crystal & space group & system & theory & remark & result & observed \\
\hline
InGaSe3(010) surface & Cc, no. 9 & 6.0 Å film & SOGGA & - & surface electron affinity χ 4.30 eV & - \\
Te2O5 & P21 & Te vacancy, site 2a at 0.14 0 0.38, in equilibrium with the phases into which the crystal would decompose & r²SCAN with HSE06 band edges & further charges may be stable & formation energy with the Fermi level at midgap 5.02 eV & - \\
Pt3S2Se2Te2 & P3m1, no. 156 & P substitutional on S (P(S)) (site 2 of 2), 1 in 8 & r²SCAN+SOC & - & density of states N(E) averaged over approximately EF ± 0.4 eV 0.262 states/eV per atom & - \\
C7H7Cl2CuN7 & P-1 & - & HSE06 & - & max abs(m) in Cu atomic spheres 0.70 μ_B & - \\
nickel orthosilicate spinel & - & - & HSE06 & - & Λ50 at room temperature (phonon BTE, HSE06) 115.9 nm; 4ph share of the total scattering rate of heat-carrying phonons at room temperature (HSE06 phonon BTE) 3.5 %; ΔκL/κL from natural to isotopically pure composition (HSE06, 300 K) 2.45 % & - \\
La2MnRhO6 & C2/m & - & HSE06 & - & calculated minimum vertical gap between the valence and conduction bands 1.67 eV & - \\
NbVIr2Ge2 & Pm, no. 6 & - & r²SCAN shifted to the HSE06 gap & - & calculated onset energy in excess of the band gap Eg 0.71 eV; threshold energy for direct absorption of 10 per micrometer 2.11 eV; direct absorption coefficient at 589 nm 9.8 per μm; η_max of an ideal 0.5 μm thick solar cell (direct transitions only) 15.8 % & - \\
Na2SiSe3 & Cmc21, no. 36 & - & strained cells' stresses (r²SCAN) & - & P-wave modulus M as provided to AMSET 39 GPa & - \\
diamond cubic Si & Fd-3m & Au on Si's site next to Sn on Si's site & HSE06 & at or just beyond a band edge in HSE06 & (+2/+1) charge transition level above the VBM -0.08 eV; (+2/+1) charge transition level below the CBM 1.22 eV & - \\
ScTiS3 & C2/m, no. 12 & - & r2SCAN & - & magnitude of CQ(Ti) 13.7 MHz; highest Ti NQR frequency 2.66 MHz & - \\
MgAl2Br8 & C2/c, no. 15 & - & r²SCAN+rVV10 & - & magnitude of CQ(Al) 5.13 MHz; highest Al NQR frequency 1.50 MHz & - \\
K5AgO2Te & P4/mmm, no. 123 & - & r2SCAN & - & crystallographic density Dx 2.852 g/cm3; average nearest-neighbor distance 2.565 Å; lattice parameter a 5.374 Å; length of lattice vector c 9.333 Å; avg. NN distance at the K site (2 neighbors) 2.691 Å & - \\
hexagonal iron germanide & P6/mmm, no. 191 & - & LDA & - & density of states N(E) averaged over approximately EF ± 0.2 eV 0.903 states/eV per atom; spin polarization P close to the Fermi level -65.88 %; maximum site-projected spin moment 1.147 μ_B & ordered moment = 1.67 μB (hexagonal, for Fe, 4.2 K) \\
Ba4Sr8Ca(0001) surface & R-3m, no. 166 & top layer a half-occupied layer of Ca, then Sr & r2SCAN & - & surface energy γ 0.46 J/m² & - \\
YSc2Ge6SbTe12(110) surface & C2/m, no. 12 & - & r2SCAN & - & E_vac − E_VBM 4.94 eV & - \\
Hf2RuIn & P4/mmm, no. 123 & - & r2SCAN & - & bandgap calculated with spin–orbit coupling (SOC) 0.00 eV & - \\
Pd4GeSi3 & Pm & - & r2SCAN & - & absorption cross section per particle volume (C_abs/V) for a small sphere immersed in water, 400 to 700 nm 14 μm²/μm³; absorption cross section per particle volume (C_abs/V) for a small sphere immersed in water, 700 to 1350 nm 7.4 μm²/μm³ & - \\
Ga4Al3N7 & R3m, no. 160 & on the lattice of Sc4Al3N7 & HSE06 & - & calculated band gap Eg 2.18 eV & - \\
KVBrCl6 & C2, no. 5 & - & r²SCAN+rVV10 & - & me* 17.00 m_0 & - \\
MgMnWO6 & P42nm, no. 102 & - & r²SCAN+U & - & electron density-of-states effective mass 1.3 m_0; electron effective density of states (Nc) at room temperature 3.7e+19 cm⁻³; splitting between the lowest CB and the next like-spin CB 0.27 eV; valence-band hole effective mass 1.9 m_0; density-of-states mass md* for holes 1.8 m_0; NV (300 K) 6.2e+19 cm⁻³ & - \\
La3Ni4Cu2 & C2/m & - & r2SCAN & - & unscreened plasma frequency 2.98 eV; Fermi velocity vF (rms) 3.28 ×10⁵ m/s; ρλ 19.3 ×10⁻¹⁶ Ω m²; lowest Drude plasma frequency 2.69 eV; ωp,max 3.19 eV; product of resistivity and electron mean free path along the most favourable axis 17.1 ×10⁻¹⁶ Ω m² & - \\
C6H10N3O6PZn & P-1, no. 2 & - & r²SCAN + spin-orbit coupling & - & magnitude of the valence-band spin splitting 0.00 meV; coefficient α of the SOC-induced valence-band spin splitting 0.00 eV Å; conduction-band spin splitting 0.00 meV; SOC-induced spin-splitting parameter α (conduction band) 0.00 eV Å & - \\
CaYIO6 & P-31c, no. 163 & - & r²SCAN shifted to the HSE06 gap & - & threshold energy for direct absorption of 1 per micrometer 5.00 eV; calculated onset energy in excess of the band gap Eg 0.33 eV; threshold energy for direct absorption of 10 per micrometer 5.55 eV; direct absorption coefficient at 589 nm 0.00 per μm; η_max of an ideal 0.5 μm thick solar cell (direct transitions only) 0.0 % & - \\
IrN2 & P21/c & - & HSE06 + spin-orbit coupling & - & intrinsic σ/τ along the most conductive axis at 600 K 0.00043 ×10¹⁸ per Ω m s; intrinsic σ/τ along the most conductive axis at 900 K 0.033 ×10¹⁸ per Ω m s; electrical conductivity divided by relaxation time (undoped, second-best conducting axis, 600 K) 0.00027 ×10¹⁸ per Ω m s; electrical conductivity divided by relaxation time (undoped, second-best conducting axis, 900 K) 0.019 ×10¹⁸ per Ω m s; undoped electrical conductivity normalised by relaxation time τ (third principal axis, 600 K) 0.00027 ×10¹⁸ per Ω m s; undoped electrical conductivity normalised by relaxation time τ (third principal axis, 900 K) 0.018 ×10¹⁸ per Ω m s & - \\